DFT results

[r2SCAN+rVV10 shifted to the HSE06 gap] Li2InAlTe4 (space group I-4): ordinary refractive index at 589 nm = 2.72, refractive index along the c axis at 589 nm = 2.75
[r2SCAN+rVV10 shifted to the HSE06 gap] TiAg2K2S4 (space group #132): ordinary refractive index at 589 nm = 2.41, refractive index along the c axis at 589 nm = 2.36
[r2SCAN shifted to the HSE06 gap] Ac2GeMoO8 (space group I-4): ordinary refractive index at 589 nm = 2.07, refractive index along the c axis at 589 nm = 2.01
[r2SCAN+rVV10 shifted to the HSE06 gap] Bi2HgRb4 (space group #166): ordinary refractive index at 589 nm = 2.55, refractive index along the c axis at 589 nm = 5.47
[r2SCAN shifted to the HSE06 gap] Ti2Y2O5Se2 (space group #139): ordinary refractive index at 589 nm = 2.77, refractive index along the c axis at 589 nm = 2.97
[r2SCAN+U+rVV10 shifted to the HSE06 gap] Tl2VBr2Cl4 (space group C2/m): 589 nm refractive index along an indicatrix axis inclined at 58° to a = 2.55, refractive index nb at 589 nm = 2.77, refractive index at 589 nm at 14° to the c axis = 2.89
[r2SCAN+U+rVV10 shifted to the HSE06 gap] CsMnInCl4 (space group P21/m): refractive index at 589 nm at 7° to the c axis = 1.90, refractive index nb at 589 nm = 1.91, refractive index at 589 nm nearly normal to the bc plane = 1.97
[r2SCAN+rVV10 shifted to the HSE06 gap] KLiYCl5 (space group C2/c): refractive index along the c axis at 589 nm = 1.65, refractive index along a* (λ = 589 nm) = 1.67, refractive index nb at 589 nm = 1.67
[r2SCAN+rVV10 shifted to the HSE06 gap] AlGa4Sb5 (space group #160): ordinary refractive index at 589 nm = 4.58, refractive index along the c axis at 589 nm = 4.63
[r2SCAN+U shifted to the HSE06 gap] FeMn2Li3O6 (space group #12): refractive index at 589 nm at 20° to the c axis = 2.02, refractive index nb at 589 nm = 2.21, 589 nm refractive index along an indicatrix axis inclined at 34° to a = 2.57
[r2SCAN+rVV10 shifted to the HSE06 gap] InBiSe3 (space group #160): ordinary refractive index at 589 nm = 4.85, refractive index along the c axis at 589 nm = 5.01
[r2SCAN shifted to the HSE06 gap] Tl2Cr2O7 (space group P-1): refractive index at 589 nm at 33° to the c axis = 2.28, refractive index at 589 nm in a direction 59° from the b axis = 2.31, 589 nm refractive index along an indicatrix axis inclined at 33° to a = 2.49
[r2SCAN+rVV10 shifted to the HSE06 gap] VTiRb2S4 (space group #70): RI at 589 nm (along a) = 2.82, refractive index nb at 589 nm = 1.99, refractive index along the c axis at 589 nm = 2.02
[r2SCAN+rVV10 shifted to the HSE06 gap] HgGa2Se2 (space group R-3m): ordinary refractive index at 589 nm = 3.11, refractive index along the c axis at 589 nm = 3.23
[r2SCAN+rVV10 shifted to the HSE06 gap] GeTe (space group Cmcm): RI at 589 nm (along a) = 2.52, refractive index nb at 589 nm = 4.58, refractive index along the c axis at 589 nm = 2.43 [measured: GeTe (R3m): refractive index 6 (polycrystal, 298 K, zero-frequency limit, electronic part only); GeTe (distorted rock-salt, R3m): refractive index 6 (electronic part, low-frequency (long-wavelength) limit)]
[r2SCAN shifted to the HSE06 gap] V2MoO8 (space group C2/m): refractive index at 589 nm at 20° to the c axis = 2.95, 589 nm refractive index along an indicatrix axis inclined at 21° to a = 3.01, refractive index nb at 589 nm = 3.19
[r2SCAN shifted to the HSE06 gap] IrGd6O12 (space group #148): ordinary refractive index at 589 nm = 2.54, refractive index along the c axis at 589 nm = 2.77
[r2SCAN+rVV10 shifted to the HSE06 gap] Zn2CdRb2S4 (space group #12): refractive index n for 589 nm light polarised almost normal to the a–b plane = 2.20, 589 nm refractive index along an indicatrix axis inclined at 4° to a = 2.27, refractive index nb at 589 nm = 2.28
[r2SCAN shifted to the HSE06 gap] PuY2Li3Se6 (space group #12): refractive index n for 589 nm light polarised almost normal to the a–b plane = 2.37, 589 nm refractive index along an indicatrix axis inclined at 16° to a = 2.54, refractive index at 589 nm in a direction 16° from the b axis = 2.54
[r2SCAN shifted to the HSE06 gap] Li2SrPbO4 (space group I-42m): ordinary refractive index at 589 nm = 2.08, refractive index along the c axis at 589 nm = 2.10
[r2SCAN+U shifted to the HSE06 gap] mawbyite (PbFe2As2O10H2): 589 nm refractive index along an indicatrix axis inclined at 24° to a = 2.00, refractive index at 589 nm at 48° to the c axis = 2.07, refractive index nb at 589 nm = 2.08 [measured: PbFe2As2O10H2 (carminite, Cccm): refractive index 2.05 (at 589 nm, middle principal value)]
[r2SCAN+rVV10 shifted to the HSE06 gap] Ag2TlAsCl6 (space group #146): ordinary refractive index at 589 nm = 2.20, refractive index along the c axis at 589 nm = 2.19
[r2SCAN shifted to the HSE06 gap] 6H-perovskite Ru2GdBa3O9: ordinary refractive index at 589 nm = 2.29, refractive index along the c axis at 589 nm = 3.03
[r2SCAN shifted to the HSE06 gap] Cs3CmSb2O6 (space group #164): ordinary refractive index at 589 nm = 1.99, refractive index along the c axis at 589 nm = 1.91